Se5Te [C2], N replacing Se (N_Se), 4c site (0.11, 0.61, 0.34), most favorable growth conditions for this defect by r2SCAN+rVV10 with HSE06 band edges => formation energy (E_F = E_g/2) 3.35 eV
La2CuGaSe5 [Cmc21], La on Ga's site, in the growth that favours it most by r2SCAN+rVV10 with HSE06 band edges => formation energy (E_F = E_g/2) 1.21 eV
rock-salt barium monoselenide [Fm-3m], vacancy on the Ba sublattice (V_Ba), under the most favorable growth conditions for the defect by r2SCAN+rVV10 with HSE06 band edges => formation energy (E_F = E_g/2) 1.51 eV
α-aluminum(III) oxide [R-3c], Sn replacing Al (Sn_Al), under the most favorable growth conditions for the defect by r2SCAN with HSE06 band edges (remark: further charges may be stable) => formation energy (E_F = E_g/2) 1.99 eV
zinc-blende InAs [F-43m], interstitial Cu, in the growth that favours it most by r2SCAN+rVV10 with HSE06 band edges => formation energy (E_F = E_g/2) 0.84 eV
Ba3CaSi2 [Ibam], N replacing Si (N_Si), under the most favorable growth conditions for the defect by r2SCAN with HSE06 band edges (remark: further charges may be stable) => formation energy (E_F = E_g/2) 1.38 eV
ThNF [R-3m], S on F's site, in the growth that favours it most by r2SCAN with HSE06 band edges => formation energy (E_F = E_g/2) 1.57 eV
silver thioaluminate [P3m1], vacancy on the S sublattice (V_S), 1c (2/3, 1/3, 0.26), at the chemical potentials most favorable to the defect by r2SCAN with HSE06 band edges (remark: further charges may be stable; The perfect crystal gains by a distortion that a defect or a carrier set off in another calculation, so it is probably unstable at 0 K, and these numbers are for the undistorted form) => formation energy (E_F = E_g/2) 1.58 eV
As3In4P [P-43m], C replacing P (C_P), under the most favorable growth conditions for the defect by r2SCAN+rVV10 with HSE06 band edges => formation energy (E_F = E_g/2) 2.59 eV
LaSbSrTe [R3m], Mg replacing La (Mg_La), under the most favorable growth conditions for the defect by r2SCAN+rVV10 with HSE06 band edges => formation energy (E_F = E_g/2) 1.04 eV
magnesium germanium nitride [I-42d], Ge-on-Mg antisite defect (Ge_Mg), assuming phase equilibrium with the bulk decomposition products by r2SCAN with HSE06 band edges => formation energy (E_F = E_g/2) 1.62 eV
Bi2O6S [C2/c], Pb replacing Bi (Pb_Bi), under the most favorable growth conditions for the defect by r2SCAN with HSE06 band edges => formation energy (E_F = E_g/2) 0.05 eV